First-principles data

| Formula | System | Theory | Remark | Result |
|---|---|---|---|---|
| glassy WO$_{3}$ | Mo$_{\mathrm{W}}$ defect, mean across sites | HSE06 hybrid DFT | this method failed its lab check; a learned potential made the glass; only 2 of 6 sites gave a value | effective on-site correlation energy U at charge -1 0.55 eV |
| amorphous ZrO2 | interstitial Mg, mean over sites | HSE06 hybrid DFT | this method failed its lab check; a learned potential made the glass; only 1 of 6 sites gave a value | effective on-site correlation energy U at charge +1 0.48 eV |
| glassy Si$_{2}$N$_{2}$O | Cl$_{\mathrm{O}}$ defect, mean across sites | HSE06 hybrid DFT | this method failed its lab check in oxides; a learned potential made the glass | effective on-site correlation energy U at charge 0 -0.47 eV |
| glassy Al$_{2}$HfO$_{5}$ | N$_{\mathrm{O}}$ defect, mean across sites | HSE06 hybrid DFT | this method failed its lab check; a learned potential made the glass | effective on-site correlation energy U at charge 0 0.46 eV |
| glassy Al$_{3}$NO$_{3}$ | Cl$_{\mathrm{i}}$ defect, mean across sites | HSE06 hybrid DFT | this method failed its lab check in oxides; a learned potential made the glass; only 3 of 6 sites gave a value | effective on-site correlation energy U at charge 0 -0.31 eV |
| amorphous HfO2 | Nb on Hf's site, mean over sites | HSE06 hybrid DFT | this method failed its lab check; a learned potential made the glass | effective on-site correlation energy U at charge 0 0.80 eV |
| glassy SiN$_{1.333}$ | H$_{\mathrm{N}}$ defect, mean across sites | HSE06 hybrid DFT | this method failed its lab check in oxides; a learned potential made the glass; only 2 of 6 sites gave a value | effective on-site correlation energy U at charge 0 2.77 eV |
| glassy HfSiO$_{4}$ | S$_{\mathrm{O}}$ defect, mean across sites | HSE06 hybrid DFT | this method failed its lab check; a learned potential made the glass | effective on-site correlation energy U at charge +1 -1.19 eV; effective on-site correlation energy U at charge 0 4.28 eV |
| glassy Al$_{2}$O$_{3}$ | Ga$_{\mathrm{Al}}$ defect, mean across sites | HSE06 hybrid DFT | this method failed its lab check; a learned potential made the glass | effective on-site correlation energy U at charge -1 -1.40 eV |